Computed values

1. LaAl2C2 [P-3m1]: r2SCAN lightness (L*) 61, redness (a*) -3, CIELAB b* -3, colour coordinate C* (CIELAB) 4
2. Ni3RhGe2 [Pmc21]: r2SCAN lightness (L*) 78, redness (a*) 0.00, CIELAB b* 3, colour coordinate C* (CIELAB) 3
3. RhGeSb [P21/c]: r2SCAN lightness (L*) 74, redness (a*) -2, CIELAB b* -5, colour coordinate C* (CIELAB) 5
4. Mn3B4 [Immm]: r2SCAN lightness (L*) 77, redness (a*) -1, CIELAB b* 3, colour coordinate C* (CIELAB) 3
5. La2MgSb2 [P4/mbm]: r²SCAN+rVV10 lightness (L*) 72, redness (a*) 3, CIELAB b* 3, colour coordinate C* (CIELAB) 4
6. Pd5SnBi [P4/mmm]: r2SCAN lightness (L*) 84, redness (a*) 2, CIELAB b* 7, colour coordinate C* (CIELAB) 7
7. Hf2TiPd [P4/mmm]: r2SCAN lightness (L*) 80, redness (a*) 0.00, CIELAB b* 12, colour coordinate C* (CIELAB) 12
8. Ni2IrGa3 [P4/mmm]: r2SCAN lightness (L*) 74, redness (a*) 3, CIELAB b* 5, colour coordinate C* (CIELAB) 6
9. Li2Ca [Fd-3m]: r2SCAN lightness (L*) 95, redness (a*) -1, CIELAB b* 4, colour coordinate C* (CIELAB) 4
10. ScPdZn2 [Cmcm]: r2SCAN lightness (L*) 81, redness (a*) -3, CIELAB b* 2, colour coordinate C* (CIELAB) 4
11. Ca3Mg7Cu4 [C2/m]: r2SCAN lightness (L*) 93, redness (a*) -2, CIELAB b* 8, colour coordinate C* (CIELAB) 8
12. Mg3Cu2Al7 [R-3m]: r2SCAN lightness (L*) 92, redness (a*) -1, CIELAB b* -1, colour coordinate C* (CIELAB) 1
13. Pt6AgB3 [Cm]: r2SCAN lightness (L*) 79, redness (a*) 1, CIELAB b* 2, colour coordinate C* (CIELAB) 3
14. Au3Zn2Al [Cmmm]: r2SCAN lightness (L*) 88, redness (a*) -1, CIELAB b* 0.00, colour coordinate C* (CIELAB) 1
15. Pd2CuAg2 [C2/c]: r2SCAN lightness (L*) 81, redness (a*) 0.00, CIELAB b* 3, colour coordinate C* (CIELAB) 3
16. Ba4Pd3Pt [Pmm2]: r2SCAN lightness (L*) 71, redness (a*) -1, CIELAB b* 3, colour coordinate C* (CIELAB) 3